Simulation summary

crystal	space group	theory	result
Mn2PtTe3I2	P-3m1	r²SCAN+rVV10	volume of the unit cell (Z = 2) 451.5 Å³
SrZn6Si2	No. 123	r2SCAN	unit cell volume 151.9 Å³; number of formula units Z 1
LiIrAl2	No. 225	PBEsol	unit-cell volume 214.9 Å³; number of formula units Z 4
AlPt2Si2	No. 12	SOGGA11	unit cell volume 162.8 Å³; number of formula units Z 2